Computed values

| formula | symmetry | theory | result |
|---|---|---|---|
| RbGdO2 | R-3m | r²SCAN shifted to the HSE06 gap | refractive index for 589 nm light polarised normal to the c axis 1.92; index of refraction along c at a wavelength of 589 nm 1.84 |
| Ca2VN3 | Cmc2_1 | r²SCAN shifted to the HSE06 gap | a-axis refractive index at 589 nm 2.61; RI at 589 nm (along b) 2.54; index of refraction along c at a wavelength of 589 nm 2.48 |
| Sr2CdP2 | Cmc2_1 | r²SCAN+rVV10 shifted to the HSE06 gap | a-axis refractive index at 589 nm 3.28; RI at 589 nm (along b) 3.39; index of refraction along c at a wavelength of 589 nm 3.36 |
| BaSrBiSbO6 | P-1 | r²SCAN shifted to the HSE06 gap | RI at 589 nm (42° from the c axis) 2.19; principal refractive index at 589 nm (48° from b) 2.20; refractive index n at 34° from [100] (λ = 589 nm) 2.22 |
| Ni2Mn3O8 | C2/m | r²SCAN+U shifted to the HSE06 gap | refractive index n at 6° from [100] (λ = 589 nm) 2.51; refractive index at 589 nm nearly normal to the ab plane 2.66; RI at 589 nm (along b) 2.68 |
| Cs2PdBr2Cl2 | Cmmm | r²SCAN+rVV10 shifted to the HSE06 gap | a-axis refractive index at 589 nm 1.90; RI at 589 nm (along b) 1.81; index of refraction along c at a wavelength of 589 nm 1.64 |
| C6H13NO4 | P2/c | r²SCAN+rVV10 shifted to the HSE06 gap | RI at 589 nm (along b) 1.49; RI at 589 nm (16° from the c axis) 1.54; refractive index n at 18° from [100] (λ = 589 nm) 1.58 |
| NdBrF2 | R-3m | r²SCAN+rVV10 shifted to the HSE06 gap | refractive index for 589 nm light polarised normal to the c axis 1.84; index of refraction along c at a wavelength of 589 nm 1.83 |
| BaSnAs2 | I-42d | r²SCAN+rVV10 shifted to the HSE06 gap | refractive index for 589 nm light polarised normal to the c axis 4.41; index of refraction along c at a wavelength of 589 nm 3.79 |
| CsZn5Cl11 | C2/m | r²SCAN+rVV10 shifted to the HSE06 gap | refractive index n at 26° from [100] (λ = 589 nm) 1.78; RI at 589 nm (along b) 1.82; RI at 589 nm (54° from the c axis) 1.83 |
| C10H10N2O8S2Zn | P-1 | r²SCAN+rVV10 shifted to the HSE06 gap | refractive index n at 19° from [100] (λ = 589 nm) 1.56; index of refraction at 589 nm for light polarized perpendicular to the ab-plane 1.81; principal refractive index at 589 nm (22° from b) 1.92 |
| K2CaMgF6 | P4/mmm | r²SCAN shifted to the HSE06 gap | refractive index for 589 nm light polarised normal to the c axis 1.41; index of refraction along c at a wavelength of 589 nm 1.42 |
| C18H28Cl4N4O10S2Zn | P-1 | r²SCAN+rVV10 shifted to the HSE06 gap | RI at 589 nm (47° from the c axis) 1.55; principal refractive index at 589 nm (40° from b) 1.80; refractive index n at 26° from [100] (λ = 589 nm) 1.85 |
| Cs7Cu6F19 | P21/c | r²SCAN shifted to the HSE06 gap | refractive index n at 48° from [100] (λ = 589 nm) 1.53; RI at 589 nm (41° from the c axis) 1.55; RI at 589 nm (along b) 1.55 |
| C7H5NO3S | P21/c | r²SCAN+rVV10 shifted to the HSE06 gap | refractive index n at 34° from [100] (λ = 589 nm) 1.64; RI at 589 nm (along b) 1.87; RI at 589 nm (47° from the c axis) 1.96 |
| C12H12Br3N2Sb | P-1 | r²SCAN+rVV10 shifted to the HSE06 gap | RI at 589 nm (26° from the c axis) 1.88; principal refractive index at 589 nm (37° from b) 1.98; refractive index n at 47° from [100] (λ = 589 nm) 2.11 |
| NaCuScCl5 | C2/c | r²SCAN shifted to the HSE06 gap | RI at 589 nm (18° from the c axis) 1.84; refractive index n at 41° from [100] (λ = 589 nm) 1.94; RI at 589 nm (along b) 1.96 |
| Bi17W3O34 | P1 | r²SCAN+U shifted to the HSE06 gap | refractive index n at 17° from [100] (λ = 589 nm) 2.58; refractive index at 589 nm normal to the ac plane 2.61; RI at 589 nm (32° from the c axis) 2.67 |
| C24H22N8O8Zn | P-1 | r²SCAN+rVV10 shifted to the HSE06 gap | refractive index n at 23° from [100] (λ = 589 nm) 1.58; RI at 589 nm (41° from the c axis) 1.98; principal refractive index at 589 nm (40° from b) 2.34 |
| Cu2CoCrO4 | P-3m1 | r²SCAN+U shifted to the HSE06 gap | refractive index for 589 nm light polarised normal to the c axis 2.92; index of refraction along c at a wavelength of 589 nm 2.66 |
| Cs2Rb3Br3F2 | I4/mmm | r²SCAN+rVV10 shifted to the HSE06 gap | refractive index for 589 nm light polarised normal to the c axis 1.59; index of refraction along c at a wavelength of 589 nm 1.58 |
| AgTaTeO6 | P-31c | r²SCAN shifted to the HSE06 gap | refractive index for 589 nm light polarised normal to the c axis 2.16; index of refraction along c at a wavelength of 589 nm 1.99 |
| C6H7NS | P-1 | r²SCAN+rVV10 shifted to the HSE06 gap | principal refractive index at 589 nm (30° from b) 1.75; refractive index n at 24° from [100] (λ = 589 nm) 2.06; RI at 589 nm (35° from the c axis) 2.27 |
| ZrBr2Cl2 | P2/c | r²SCAN+rVV10 shifted to the HSE06 gap | RI at 589 nm (34° from the c axis) 1.95; RI at 589 nm (along b) 2.08; refractive index n at 48° from [100] (λ = 589 nm) 2.16 |